Calculated properties

monoclinic Y2NiPtO6 in P21/c; r²SCAN+U; Curie temperature: 9.9 K; T_ord (mean field): 13 K; Weiss temperature: 13 K; bandwidth of the spin-wave dispersion: 4.7 meV; spin-wave stiffness: 15 meV Å²; exchange stiffness A: 0.11 pJ/m
Fe(SeO3)2 in P21/c; r²SCAN+U; Curie temperature: 57 K; T_ord (mean field): 82 K; Weiss temperature: 82 K; bandwidth of the spin-wave dispersion: 23 meV; spin-wave stiffness: 45 meV Å²; exchange stiffness A: 0.54 pJ/m
RhPd5 in P4/mmm; r2SCAN; Curie temperature: 602 K; T_ord (mean field): 1020 K; Weiss temperature: 896 K; bandwidth of the spin-wave dispersion: 1070 meV
hexagonal YRu3Si2 in P6/mmm; r2SCAN; Curie temperature: 124 K; T_ord (mean field): 165 K; Weiss temperature: 165 K; bandwidth of the spin-wave dispersion: 435 meV
TlMnTiCl6 in Cc; r²SCAN+U+rVV10; Curie temperature: 3.3 K; T_ord (mean field): 12 K; Weiss temperature: 4.7 K; bandwidth of the spin-wave dispersion: 7.7 meV
Zr2CuAl3 in P63/mmc; r2SCAN; Curie temperature: 179 K; T_ord (mean field): 374 K; Weiss temperature: 374 K; bandwidth of the spin-wave dispersion: 483 meV
cubic MnCr2Se2S2 in F-43m; r2SCAN; Curie temperature: 151 K; T_ord (mean field): 268 K; Weiss temperature: 120 K; bandwidth of the spin-wave dispersion: 60 meV; spin-wave stiffness: 77 meV Å²; exchange stiffness A: 1.3 pJ/m; vs expt.: MnCr2Se2S2 (spinel, Fd-3m): Curie temperature 56 K, Curie-Weiss temperature 50 K (inverse susceptibility extrapolation)
monoclinic V2OF7 in Pc; r²SCAN+U+rVV10; Curie temperature: 1.3 K; T_ord (mean field): 1.9 K; Weiss temperature: 1.9 K; bandwidth of the spin-wave dispersion: 1.9 meV; spin-wave stiffness: 3.6 meV Å²; exchange stiffness A: 0.01 pJ/m